| formula | space group | method | unit-cell volume [Å³] | number of formula units Z |
|---|---|---|---|---|
| NiSc<sub>3</sub>O<sub>6</sub> | No. 73 | r2SCAN+U | 908.0 | 8 |